orthorhombic ordered Ga0.5Al0.5P (Pmm2) by DFT (r2SCAN) => unit cell volume 244.5 Å³, number of atoms in the cell 12